## monoclinic IrLa₂MgO₆ [#14]
r2SCAN results
hull distance: 0.0 meV per atom
cohesive energy: 6.15 eV per atom
calculated density: 7.88 g/cc
formation energy per atom including spin-orbit coupling: -2.790 eV per atom
E_coh with spin-orbit coupling: 6.07 eV per atom

## orthorhombic ordered Hg₀.₅Cd₀.₅Te [#31], point defect V(Te), crystallographic site 2a located at 0, 0.08, 0.37
DD-RSH-CAM results
remark: further charges may be stable
(+2/0) defect level above the top of the valence band: 0.51 eV
(+2/0) defect level below the bottom of the conduction band: 0.48 eV

## tetragonal As₃Ca₂InPd₄ [#115]
r2SCAN results
remark: metallic, and in good metals electrons carry most of the heat
B/G: 3.68
compressional wave velocity: 4.26 km/s
transverse acoustic velocity: 1.90 km/s
Debye sound velocity vD: 2.15 km/s
Debye temperature: 237 K
minimum lattice thermal conductivity: 0.62 W/m-K

## hexagonal CaCuSb [#194], lattice parameters set to CaCuAs values
PET-OMat-S (machine-learned potential) results
remark: without LO-TO splitting
top zone-centre optical mode: 280 cm⁻¹